Computed values

| Crystal | Symmetry | Method | Width of hyperbolic range [eV] | Mean interband ε2 from 800 to 2500 nm |
|---|---|---|---|---|
| KHg2 | Imma | r2SCAN | 0.01 | 9.7 |